{"compound": "C1 N1 Na1 O1", "space_group": "R3m", "method": "HSE06", "computed direct band gap [eV]": 6.10}
{"compound": "Ir4 Pt1 Ti1", "space_group": "F-43m", "method": "SCAN+rVV10", "mean atomic volume [Å³/atom]": 15.0}
{"compound": "As2 Ba1 Sr2", "space_group": "P-3m1", "method": "r²SCAN+rVV10", "mh (∥ ab) [m0]": 1.8, "hole effective mass along c [m0]": 1.5}
{"compound": "Bi2 Ga1 O5(1 0 0) slab", "space_group": "C2/c", "system": "O termination above Bi", "method": "r²SCAN", "surface energy γ [J m⁻²]": 0.59}